Simulation summary

crystal & symmetry & functional & result \\
\hline
YNiIr₂B & P4/mmm & DFT-r2SCAN & yttrium 4d density of states at the Fermi energy per eV per yttrium atom 0.035; nickel 3d density of states at the Fermi energy per eV per nickel atom 0.34; iridium 5d density of states at the Fermi energy per eV per iridium atom 0.094; boron 2p density of states at the Fermi energy per eV per boron atom 0.080 \\
calcium dodecaboride & Fm-3m & DFT-r2SCAN & calcium 3d density of states at the Fermi energy per eV per calcium atom 0.031; boron 2p density of states at the Fermi energy per eV per boron atom 0.011 \\
WRu₄Al₃ & I4/mmm & DFT-r2SCAN & tungsten 5d density of states at the Fermi energy per eV per tungsten atom 0.27; ruthenium 4d density of states at the Fermi energy per eV per ruthenium atom 0.34; aluminum 3p density of states at the Fermi energy per eV per aluminum atom 0.088 \\
NiPdGe & P4/nmm & DFT-r2SCAN & nickel 3d density of states at the Fermi energy per eV per nickel atom 0.19; palladium 4d density of states at the Fermi energy per eV per palladium atom 0.065; germanium 4s density of states at the Fermi energy per eV per germanium atom 0.030; germanium 4p density of states at the Fermi energy per eV per germanium atom 0.15 \\
Sc₆InSn & P4/mmm & DFT-r2SCAN & scandium 3d density of states at the Fermi energy per eV per scandium atom 0.74; indium 5s density of states at the Fermi energy per eV per indium atom 0.010; indium 5p density of states at the Fermi energy per eV per indium atom 0.39; tin 5s density of states at the Fermi energy per eV per tin atom 0.006; tin 5p density of states at the Fermi energy per eV per tin atom 0.24 \\
WCrRh₆ & P4/mmm & DFT-r2SCAN & tungsten 5d density of states at the Fermi energy per eV per tungsten atom 0.50; chromium 3d density of states at the Fermi energy per eV per chromium atom 1.27; rhodium 4d density of states at the Fermi energy per eV per rhodium atom 0.68 \\
AuHf₄N₃ & P6₃/mmc & DFT-r2SCAN & gold 5d density of states at the Fermi energy per eV per gold atom 0.11; hafnium 5d density of states at the Fermi energy per eV per hafnium atom 0.43; nitrogen 2p density of states at the Fermi energy per eV per nitrogen atom 0.084 \\
Au₃In₃Sb & R-3 & DFT-r2SCAN & gold 5d density of states at the Fermi energy per eV per gold atom 0.084; indium 5s density of states at the Fermi energy per eV per indium atom 0.17; indium 5p density of states at the Fermi energy per eV per indium atom 0.30; antimony 5s density of states at the Fermi energy per eV per antimony atom 0.071; antimony 5p density of states at the Fermi energy per eV per antimony atom 0.45 \\